Calculated properties

Crystal, Space group, System, Functional, Mean surface energy [J/m²], Mean tensile surface stress averaged over directions [N/m]
(100) AuCu3-type YPd3 surface, -, "terminated by YPd over 2 Pd and, on the other side, terminated by 2 Pd over YPd", r2SCAN, 1.68, 1.5
(0001) MnIn4SnS8 surface, R3m, "terminated by Mn over In and, on the other side, terminated by 3 S over S", r2SCAN, 0.41, 0.6
(001) Fe3Co surface, P4/mmm, "terminated by FeCo over 2 Fe and, on the other side, terminated by 2 Fe over FeCo", r2SCAN, 2.76, 2.5
(02-21) Fe3Al13 surface, R3c, "terminated by FeAl2 over Al and Fe and, on the other side, terminated by Al over Fe", r2SCAN, 1.52, 2.2